{"compound": "orthorhombic YIrSi", "space_group": "Pnma", "method": "Eliashberg theory (on r2SCAN's linear response, with PBEsol's spin-orbit correction)", "linear specific heat coefficient γel (r2SCAN, incl. any SOC correction) [mJ/(mol K²)]": 3.11, "anisotropic Eliashberg Tc with the r2SCAN functional (incl. SOC correction, if any) [K]": 0.1, "EPC constant λ": 0.35, "Tc (isotropic Migdal–Eliashberg) [K]": 0.0, "product λ⟨ω²⟩ of EPC constant and mean square phonon frequency in r2SCAN, with any SOC correction [meV²]": 166, "ω_log (r2SCAN, with any SOC correction) [meV]": 16.2, "experiment": "superconducting temperature = 2.7 K"}
{"compound": "rhombohedral CoCuSi4", "space_group": "R-3m", "system": "spin-orbit: if heavy", "method": "r2SCAN with the coupling to phonons", "linear specific heat coefficient γel (r2SCAN, incl. any SOC correction) [mJ/(mol K²)]": 5.25}
{"compound": "rhombohedral Ac4Ir2I", "space_group": "R-3m", "method": "Eliashberg theory (on r2SCAN's linear response, with PBEsol's spin-orbit correction)", "linear specific heat coefficient γel (r2SCAN, incl. any SOC correction) [mJ/(mol K²)]": 13.32, "anisotropic Eliashberg Tc with the r2SCAN functional (incl. SOC correction, if any) [K]": 0.0, "λep (r2SCAN, with any SOC correction)": 0.33, "isotropic Eliashberg Tc (r2SCAN, SOC-corrected where applicable) [K]": 0.0, "electron–phonon coupling constant times mean square phonon energy [meV²]": 24.3, "ω_log (r2SCAN, with any SOC correction) [meV]": 7.6}
{"compound": "HfZr9In2", "space_group": "P4/mmm", "method": "Eliashberg theory (on r2SCAN's linear response, with PBEsol's spin-orbit correction)", "linear specific heat coefficient γel (r2SCAN, incl. any SOC correction) [mJ/(mol K²)]": 37.06, "anisotropic Eliashberg Tc with the r2SCAN functional (incl. SOC correction, if any) [K]": 1.7, "EPC constant λ": 0.56, "Tc (isotropic Migdal–Eliashberg) [K]": 1.7, "spread of the SC gap Δ(k) over the FS (r2SCAN, incl. any SOC correction) [%]": 41, "clean-limit London penetration depth [nm]": 89}
{"compound": "hexagonal Zr5Ge3", "space_group": "P63/mcm", "method": "r2SCAN with the coupling to phonons", "linear specific heat coefficient γel (r2SCAN, incl. any SOC correction) [mJ/(mol K²)]": 9.37}
{"compound": "Sc2BeSi3", "space_group": "Fmmm", "method": "r2SCAN with the coupling to phonons", "linear specific heat coefficient γel (r2SCAN, incl. any SOC correction) [mJ/(mol K²)]": 2.44}
{"compound": "Y3BiSe2", "space_group": "P-3m1", "method": "Eliashberg theory (on r2SCAN's linear response, with PBEsol's spin-orbit correction)", "linear specific heat coefficient γel (r2SCAN, incl. any SOC correction) [mJ/(mol K²)]": 8.62, "anisotropic Eliashberg Tc with the r2SCAN functional (incl. SOC correction, if any) [K]": 0.9, "EPC constant λ": 0.49, "Tc (isotropic Migdal–Eliashberg) [K]": 0.7, "r2SCAN London penetration depth λL in the clean limit, including any SOC correction [nm]": 73, "intrinsic coherence length ξ0 (r²SCAN, SOC-corrected where applicable) [nm]": 643}
{"compound": "tetragonal TiNb4BeZn2", "space_group": "I4/mcm", "system": "spin-orbit: if heavy", "method": "r2SCAN with the coupling to phonons", "linear specific heat coefficient γel (r2SCAN, incl. any SOC correction) [mJ/(mol K²)]": 25.49}
{"compound": "hexagonal Sc6TcBi2", "space_group": "P-62m", "method": "Eliashberg theory (on r2SCAN's linear response, with PBEsol's spin-orbit correction)", "linear specific heat coefficient γel (r2SCAN, incl. any SOC correction) [mJ/(mol K²)]": 9.10, "anisotropic Eliashberg Tc with the r2SCAN functional (incl. SOC correction, if any) [K]": 0.0, "EPC constant λ": 0.21, "Tc (isotropic Migdal–Eliashberg) [K]": 0.0, "product λ⟨ω²⟩ of EPC constant and mean square phonon frequency in r2SCAN, with any SOC correction [meV²]": 75, "ω_log (r2SCAN, with any SOC correction) [meV]": 15.6}
{"compound": "orthorhombic Zr3SnO", "space_group": "Cmcm", "method": "Eliashberg theory (on r2SCAN's linear response, with PBEsol's spin-orbit correction)", "linear specific heat coefficient γel (r2SCAN, incl. any SOC correction) [mJ/(mol K²)]": 10.70, "anisotropic Eliashberg Tc with the r2SCAN functional (incl. SOC correction, if any) [K]": 3.8, "EPC constant λ": 0.63, "Tc (isotropic Migdal–Eliashberg) [K]": 3.4, "spread of the SC gap Δ(k) over the FS (r2SCAN, incl. any SOC correction) [%]": 50, "r2SCAN London penetration depth λL in the clean limit, including any SOC correction [nm]": 82}
{"compound": "rhombohedral Ca3Au4", "space_group": "R-3", "method": "Eliashberg theory (on r2SCAN's linear response, with PBEsol's spin-orbit correction)", "linear specific heat coefficient γel (r2SCAN, incl. any SOC correction) [mJ/(mol K²)]": 7.94, "anisotropic Eliashberg Tc with the r2SCAN functional (incl. SOC correction, if any) [K]": 0.0, "EPC constant λ": 0.33, "Tc (isotropic Migdal–Eliashberg) [K]": 0.0, "product λ⟨ω²⟩ of EPC constant and mean square phonon frequency in r2SCAN, with any SOC correction [meV²]": 34, "ω_log (r2SCAN, with any SOC correction) [meV]": 6.9}
{"compound": "Sc4GaS3", "space_group": "I4/mmm", "method": "r2SCAN with the coupling to phonons", "linear specific heat coefficient γel (r2SCAN, incl. any SOC correction) [mJ/(mol K²)]": 5.83}
{"compound": "monoclinic BaLaN4", "space_group": "C2", "method": "r2SCAN with the coupling to phonons", "linear specific heat coefficient γel (r2SCAN, incl. any SOC correction) [mJ/(mol K²)]": 11.63}
{"compound": "tetragonal Hf2Pd9Hg", "space_group": "P4/mmm", "method": "Eliashberg theory (on r2SCAN's linear response, with PBEsol's spin-orbit correction)", "linear specific heat coefficient γel (r2SCAN, incl. any SOC correction) [mJ/(mol K²)]": 8.12, "anisotropic Eliashberg Tc with the r2SCAN functional (incl. SOC correction, if any) [K]": 0.0, "EPC constant λ": 0.12, "Tc (isotropic Migdal–Eliashberg) [K]": 0.0, "product λ⟨ω²⟩ of EPC constant and mean square phonon frequency in r2SCAN, with any SOC correction [meV²]": 27, "ω_log (r2SCAN, with any SOC correction) [meV]": 13.6}
{"compound": "cubic SrPd", "space_group": "Pm-3m", "system": "spin-orbit: if heavy", "method": "r2SCAN with the coupling to phonons", "linear specific heat coefficient γel (r2SCAN, incl. any SOC correction) [mJ/(mol K²)]": 1.57}
{"compound": "hexagonal Y2Tc3Si", "space_group": "P63/mmc", "system": "spin-orbit: if heavy", "method": "r2SCAN with the coupling to phonons", "linear specific heat coefficient γel (r2SCAN, incl. any SOC correction) [mJ/(mol K²)]": 13.35}
{"compound": "Y4P3", "space_group": "R-3m", "method": "r2SCAN with the coupling to phonons", "linear specific heat coefficient γel (r2SCAN, incl. any SOC correction) [mJ/(mol K²)]": 5.13}
{"compound": "GeP3", "space_group": "R-3m", "system": "spin-orbit: if heavy", "method": "r2SCAN with the coupling to phonons", "linear specific heat coefficient γel (r2SCAN, incl. any SOC correction) [mJ/(mol K²)]": 2.63}
{"compound": "rhombohedral Sc7Se6S", "space_group": "R-3", "system": "spin-orbit: if heavy", "method": "r2SCAN with the coupling to phonons", "linear specific heat coefficient γel (r2SCAN, incl. any SOC correction) [mJ/(mol K²)]": 19.74}
{"compound": "rhombohedral NaC6", "space_group": "R3m", "system": "spin-orbit: if heavy", "method": "r2SCAN with the coupling to phonons", "linear specific heat coefficient γel (r2SCAN, incl. any SOC correction) [mJ/(mol K²)]": 8.15}
{"compound": "Sc5Sb4Te", "space_group": "Immm", "method": "Eliashberg theory (on r2SCAN's linear response, with PBEsol's spin-orbit correction)", "linear specific heat coefficient γel (r2SCAN, incl. any SOC correction) [mJ/(mol K²)]": 7.05, "anisotropic Eliashberg Tc with the r2SCAN functional (incl. SOC correction, if any) [K]": 0.0, "EPC constant λ": 0.14, "Tc (isotropic Migdal–Eliashberg) [K]": 0.0, "product λ⟨ω²⟩ of EPC constant and mean square phonon frequency in r2SCAN, with any SOC correction [meV²]": 66, "ω_log (r2SCAN, with any SOC correction) [meV]": 18.7}
{"compound": "orthorhombic AgSn3Se4", "space_group": "Cmmm", "method": "Eliashberg theory (on r2SCAN's linear response, with PBEsol's spin-orbit correction)", "linear specific heat coefficient γel (r2SCAN, incl. any SOC correction) [mJ/(mol K²)]": 15.77, "anisotropic Eliashberg Tc with the r2SCAN functional (incl. SOC correction, if any) [K]": 6.5, "λep (r2SCAN, with any SOC correction)": 1.07, "isotropic Eliashberg Tc (r2SCAN, SOC-corrected where applicable) [K]": 6.2, "spread of the SC gap Δ(k) over the FS (r2SCAN, incl. any SOC correction) [%]": 37, "r2SCAN London penetration depth λL in the clean limit, including any SOC correction [nm]": 80}
{"compound": "AlTi2Nb2N5", "space_group": "I4/mmm", "system": "spin-orbit: if heavy", "method": "r2SCAN with the coupling to phonons", "linear specific heat coefficient γel (r2SCAN, incl. any SOC correction) [mJ/(mol K²)]": 14.79}
{"compound": "tetragonal Y3Co2B2N3", "space_group": "I4/mmm", "method": "r2SCAN with the coupling to phonons", "linear specific heat coefficient γel (r2SCAN, incl. any SOC correction) [mJ/(mol K²)]": 5.56}
{"compound": "tetragonal Nb2MoAl", "space_group": "P42/mmc", "system": "spin-orbit: if heavy", "method": "r2SCAN with the coupling to phonons", "linear specific heat coefficient γel (r2SCAN, incl. any SOC correction) [mJ/(mol K²)]": 19.81}